Calculations on CuVP<sub>2</sub>S<sub>6</sub> [P1, No. 1] with G0W0 from HSE06 yield a G0W0/HSE06 lowest spin-allowed direct bandgap of 2.24 eV, an exchange splitting of the conduction band minimum from G0W0 on top of HSE06 of 0.85 eV, a HSE06+G0W0 band gap of 2.08 eV and a VBM spin splitting (G0W0, HSE06 starting point) of 0.28 eV.